First-principles data

Q: What does r²SCAN give for BeO9P2W (P2/c)?
A: The conventional cell volume is 301.1 Å³ and the number of formula units Z is 2.

Task: estimate the r2SCAN+D3(BJ) result for ThOHI (R-3m).
Answer: unit cell volume (hexagonal axes) 476.3 Å³ and number of formula units Z 6

Task: estimate the r2SCAN+rVV10 result for Br2Pb3S2 (R-3m).
Answer: conventional cell volume (hexagonal axes, Z = 3) 624.8 Å³ and volume per atom 29.75 Å³

Q: What does MACE-MPA-0 (machine-learned potential) give for La2Pd2Ge (P4/mbm)?
A: The volume of the unit cell (10 atoms) is 241.4 Å³ and the volume per atom is 24.14 Å³.

Q: What does r²SCAN give for AgBi2Mg5Rh2 (P4/mbm)?
A: The unit cell volume is 408.0 Å³ and the number of formula units Z is 2.

Task: estimate the r²SCAN result for BaCaHLuO3 (Pnma).
Answer: unit-cell volume 425.3 Å³ and number of formula units Z 4

Q: What does HISS give for Pt3Al (I4/mcm)?
A: The conventional cell volume (16 atoms) is 231.7 Å³ and the volume per atom is 14.48 Å³.

Task: estimate the r²SCAN result for C3GaNb2Ti (R3m).
Answer: unit-cell volume (hexagonal axes, Z = 3) 255.8 Å³ and volume per atom 12.18 Å³

Task: estimate the r2SCANh result for LiNaS (P4/nmm).
Answer: unit cell volume (6 atoms) 104.3 Å³ and volume per atom 17.38 Å³

Q: What does r²SCAN give for Co3O11S2Tl2 (P321)?
A: The unit-cell volume (Z = 1) is 287.5 Å³.

Q: What does PET-OMAD-S (machine-learned potential) give for NbTaW2 (C2/c)?
A: The volume of the unit cell is 264.3 Å³ and the number of formula units Z is 4.

Task: estimate the PBEsol result for C2SiW (P-4m2).
Answer: unit cell volume 46.86 Å³ and number of formula units Z 1

Q: What does r²SCAN give for B6Co20CrHf2 (Fm-3m)?
A: The conventional cell volume (Z = 4) is 1174 Å³ and the volume per atom is 10.12 Å³.

Q: What does r²SCAN give for F2FrK (R-3m)?
A: The unit cell volume (hexagonal axes) is 285.1 Å³, the number of atoms in the cell is 12 and the volume per atom is 23.76 Å³.

Q: What does PET-OMAD-S (machine-learned potential) give for rock-salt NaBr (Fm-3m)?
A: The volume of the conventional unit cell is 208.9 Å³ and the number of atoms in the cell is 8.

Q: What does r2SCAN+SOC give for AlN2Sc (C2/m)?
A: The unit cell volume is 238.7 Å³ and the number of atoms in the cell is 24.